When Al-doped 4H-SiC (N_Al = 10^20.1 cm⁻³, T_growth = 2050 °C, anion share = 1) is calculated with r²SCAN, the log10 p (cm^-3) is 19.57, the acceptor ionisation energy is 0.160 eV, the compensating charge density (log10 of the value in cm⁻³) is 15.37 and the supersaturation (μ − μ_sat) is -0.434 eV.